DFT results

Al2Ag3La (Cmcm, #63)
functional: r²SCAN
average net Bader charge per La atom: 1.55 e
average net Bader charge per Ag atom: -1.27 e
average net Bader charge per Al atom: 1.13 e

Mg3TiO2(BO3)2 (Pmc21)
functional: r²SCAN
average net Bader charge per Mg atom: 1.77 e
average net Bader charge per Ti atom: 2.33 e
average net Bader charge per B atom: 2.42 e
average net Bader charge per O atom: -1.56 e

beta-MoFeO4
functional: r²SCAN+U
average net Bader charge per Fe atom: 1.58 e
average net Bader charge per Mo atom: 2.78 e
average net Bader charge per O atom: -1.09 e

InBi2Ba3O9 (P-3m1, #164)
functional: r²SCAN
average net Bader charge per Ba atom: 1.61 e
average net Bader charge per Bi atom: 2.41 e
average net Bader charge per In atom: 1.98 e
average net Bader charge per O atom: -1.29 e

TiLiSi2O6 clinopyroxene (C2/c, #15)
functional: r²SCAN+U
average net Bader charge per Li atom: 0.92 e
average net Bader charge per Ti atom: 2.11 e
average net Bader charge per Si atom: 3.34 e
average net Bader charge per O atom: -1.62 e

C14H18N2O5Zn (C2/c)
functional: r²SCAN+rVV10
average net Bader charge per N atom: -1.06 e
average net Bader charge per H atom: 0.11 e
average net Bader charge per Zn atom: 1.36 e
average net Bader charge per C atom: 0.36 e
average net Bader charge per O atom: -1.27 e

Ni5VTi6 (P2/m, #10)
functional: r²SCAN
average net Bader charge per Ti atom: 1.20 e
average net Bader charge per V atom: -0.08 e
average net Bader charge per Ni atom: -1.42 e

HAsTeO5 (P21/c)
functional: r²SCAN+rVV10
average net Bader charge per H atom: 0.65 e
average net Bader charge per As atom: 2.85 e
average net Bader charge per Te atom: 2.53 e
average net Bader charge per O atom: -1.21 e